| Formula | Space group | Theory | Result |
|---|---|---|---|
| BeCd3Te3Se | R3m | hybrid DFT (HSE06) | cell volume V (hexagonal axes, 24 atoms) 720.7 Å³ |
| Nb8Te3Se | I4mm | r2SCAN+D3(BJ)-ATM | cell volume V 509.0 Å³; number of formula units Z 2 |
| Al2TaPO8 | P2 | PET-OMAD-S (machine-learned potential) | cell volume V 108.6 Å³; number of formula units Z 1 |
| La3In2 | Immm | r2SCAN+SOC | cell volume V (10 atoms) 321.9 Å³; volume per atom 32.19 Å³ |
| Cs2IBr | R-3m | hybrid DFT (HSE06) | cell volume V (hexagonal axes) 659.6 Å³; number of atoms in the cell 12 |
| K3CrCl5 | C2/c | r2SCAN+U+rVV10 | cell volume V 940.7 Å³; number of formula units Z 4 |
| WMoGe2Si2 | P1 | AM05 | cell volume V 84.05 Å³; number of formula units Z 1 |
| Sr2RhZnN | P4/mmm | DFT (PBEsol) | cell volume V 106.9 Å³; number of atoms in the cell 5 |
| Sn2Ge2SSe3 | I4/mmm | GAM | cell volume V 432.2 Å³; number of atoms in the cell 16 |
| Al4PAsSb2 | I-4 | MACE-MPA-0 (machine-learned potential) | cell volume V (16 atoms) 406.3 Å³ |
| SrAu6F8 | R-3 | DFT (PBEsol) | cell volume V (hexagonal axes, 45 atoms) 703.2 Å³; volume per atom 15.63 Å³ |
| LaBi | Fm-3m | revPBE | cell volume V (Z = 4) 303.3 Å³ |
| MgMo3F20 | C2/m | r2SCAN+U+rVV10 | cell volume V 654.2 Å³; number of formula units Z 2; volume per atom 13.63 Å³ |
| CaTiSe2 | P2/c | DFT (r2SCAN) | cell volume V (80 atoms) 1825 Å³ |
| 2H-CuAlO2 | P6_3/mmc | DFT (LDA) | cell volume V 76.75 Å³; number of formula units Z 2; volume per atom 9.594 Å³ |
| NiAs-type NiTe | P63/mmc | PET-OMat-S (machine-learned potential) | cell volume V (Z = 2) 73.65 Å³ |
| Mo3TlN | Pm-3m | PET-OMat-S (machine-learned potential) | cell volume V (5 atoms) 73.78 Å³ |
| Ge13C | Imm2 | PET-OMAD-S (machine-learned potential) | cell volume V (Z = 2) 585.4 Å³ |
| Ag2Cu3 | R-3m | optB88-vdW | cell volume V (hexagonal axes) 231.0 Å³; number of atoms in the cell 15 |
| KPtSn2 | Cmcm | DFT (r2SCAN) | cell volume V 431.7 Å³; number of atoms in the cell 16 |
| Ga4AlP5 | I-4 | DFT (PBE) | cell volume V (20 atoms) 417.0 Å³; volume per atom 20.85 Å³ |
| SrSn2O3 | Pcca | r2SCAN+rVV10 | cell volume V 540.2 Å³; number of formula units Z 4; volume per atom 22.51 Å³ |
| KCuZnF6 | Imma | DFT (r2SCAN) | cell volume V 519.5 Å³; number of atoms in the cell 36; volume per atom 14.43 Å³ |
| AgInTe2 | P-4m2 | r2SCAN+rVV10 | cell volume V 133.6 Å³; number of formula units Z 1 |